According to r²SCAN+rVV10, hexagonal W6BaTe6 in #174 has a shear modulus G of 27 GPa and a modulus of elasticity of 67 GPa. According to r²SCAN, tetragonal CoMoTi6 in #139 has an elastic constant C11 of 178 GPa, an elastic constant C12 of 121 GPa, an elastic constant C13 of 89.6 GPa, an elastic constant C33 of 152 GPa, an elastic constant C44 of 51.2 GPa and an elastic constant C66 of 72.7 GPa. According to r²SCAN+U, orthorhombic Fe2YBaO5 in #51 has a formation energy relative to the convex hull of 19 meV atom⁻¹ and a ρ_calc of 5.91 g/cm³. According to r²SCAN, monoclinic Al4HgO7 in #15 has a theoretical minimum direct band gap of 2.74 eV and a theoretical energy gap including spin-orbit interaction of 2.73 eV. At the r²SCAN level, a neutral O vacancy in CaO (burnt lime) (neutral) (remark: this method missed its lab check) shows an E_f (μ = 1/2 E(O2), free molecule) of 7.31 eV. At the r²SCAN level, La5Ag in P4/mmm shows an elastic constant C11 of 55.0 GPa, an elastic constant C12 of 9.2 GPa, an elastic constant C13 of 24.8 GPa, an elastic constant C33 of 46.3 GPa, an elastic constant C44 of 26.3 GPa and an elastic constant C66 of 8.4 GPa. At the r²SCAN level, tetragonal Al2GaV in #139 shows a shear modulus G of 106 GPa, a modulus of elasticity of 251 GPa, a ν of 0.18, a ρ_calc of 5.03 g/cm³, a bulk modulus (K) of 132 GPa and a universal anisotropy index (5G_V/GR + KV/KR − 6) of 0.33. At the r²SCAN+rVV10 level, monoclinic CdAg2GeTe2Se2 in #5 shows a formation energy relative to the convex hull of 34 meV atom⁻¹, an energy of cohesion of 3.01 eV per atom, a ρ_calc of 5.92 g/cm³ and a formation energy per atom including spin-orbit coupling of -0.243 eV per atom. According to HSE06 + SOC, holes in C2H8Li2N10O3 in P-1 (remark: The holes are so heavy that they may hop rather than move in bands, which the calculation assumes) has a Seebeck coefficient at 300 K and a carrier concentration of 1e+18 cm⁻³ of 735 μV K⁻¹, a Seebeck coefficient at 300 K and a carrier concentration of 1e+19 cm⁻³ of 537 μV K⁻¹, a Seebeck coefficient at 300 K and a carrier concentration of 1e+20 cm⁻³ of 337 μV K⁻¹ and a Seebeck coefficient at 300 K and a carrier concentration of 1e+21 cm⁻³ of 125 μV K⁻¹. At the r²SCAN+U and HSE06 level, monoclinic MoInSr2O6 in #14 shows a frequency of the highest polar LO mode of 754 cm^-1. At the r²SCAN+rVV10 level, tetragonal CrSrC in #129 shows a mean interband ε″ (800–2500 nm) of 18. According to r²SCAN+U+rVV10, tetragonal VCs2Br2Cl4 in #139 has a magnetic moment of 0.11 Bohr magnetons per atom.